Computed values

DFT-r2SCAN gives Rh4CuZnGa2 [P4/mmm, No. 123] a lattice parameter a of 4.212 angstrom and a lattice parameter c of 5.952 angstrom.